First-principles data

Compound; Space group; Case; Theory; BE relative to EF [eV]
Y2B5; P2_1/c, monoclinic; Y 3d5/2 core-level photoemission; hybrid DFT (HSE06); 154.67